DFT results

NiIn2SnO6 [R3] by r²SCAN+U and HSE06 (remark: signs depend on the cell's orientation) -> piezoelectric stress coefficient (e11) 0.02 C/m², piezoelectric stress coefficient (e14) 0.13 C/m², piezoelectric stress coefficient (e15) 0.03 C/m², piezoelectric stress coefficient (e22) 0.12 C/m², piezoelectric stress coefficient (e31) -0.19 C/m², piezoelectric stress coefficient (e33) -0.85 C/m²
tetragonal Mg2SiSe4 [I-42m] by r²SCAN+rVV10 and r²SCAN (remark: signs depend on the cell's orientation) -> piezoelectric stress coefficient (e14) 0.18 C/m², piezoelectric stress coefficient (e36) 0.30 C/m²
triclinic VP2S6 [P1] by r²SCAN+rVV10 and HSE06 (remark: signs depend on the cell's orientation) -> piezoelectric stress coefficient (e11) 0.01 C/m², piezoelectric stress coefficient (e12) -0.06 C/m², piezoelectric stress coefficient (e13) -0.05 C/m², piezoelectric stress coefficient (e14) 0.02 C/m², piezoelectric stress coefficient (e15) 0.08 C/m², piezoelectric stress coefficient (e16) -0.26 C/m²
brownmillerite In2Sr2O5 [Ima2] by r²SCAN (remark: signs depend on the cell's orientation) -> piezoelectric stress coefficient (e15) -0.34 C/m², piezoelectric stress coefficient (e24) -0.09 C/m², piezoelectric stress coefficient (e31) -0.70 C/m², piezoelectric stress coefficient (e32) -0.29 C/m², piezoelectric stress coefficient (e33) 0.94 C/m²
HgIn2Se4 [I-4] by r²SCAN+rVV10 and r²SCAN (remark: signs depend on the cell's orientation) -> piezoelectric stress coefficient (e14) 0.31 C/m², piezoelectric stress coefficient (e15) -0.06 C/m², piezoelectric stress coefficient (e31) -0.02 C/m², piezoelectric stress coefficient (e36) 0.33 C/m²
GeO2 [C2] by r²SCAN (remark: signs depend on the cell's orientation) -> piezoelectric stress coefficient (e34) 0.16 C/m², piezoelectric stress coefficient (e36) 0.07 C/m²
monoclinic InMgAgSe3 [Cm] by r²SCAN+rVV10 and r²SCAN (remark: signs depend on the cell's orientation) -> piezoelectric stress coefficient (e31) -0.05 C/m², piezoelectric stress coefficient (e32) 0.18 C/m², piezoelectric stress coefficient (e33) -0.17 C/m², piezoelectric stress coefficient (e35) -0.14 C/m²
monoclinic V4Sr4O11 [Pm] by r²SCAN+U and HSE06 (remark: signs depend on the cell's orientation) -> piezoelectric stress coefficient (e31) -0.78 C/m², piezoelectric stress coefficient (e32) 0.10 C/m², piezoelectric stress coefficient (e33) 0.02 C/m², piezoelectric stress coefficient (e35) -0.24 C/m²
chalcopyrite cadmium tin phosphide by r²SCAN+rVV10 and r²SCAN (remark: signs depend on the cell's orientation) -> piezoelectric stress coefficient (e14) 0.13 C/m², piezoelectric stress coefficient (e36) 0.05 C/m²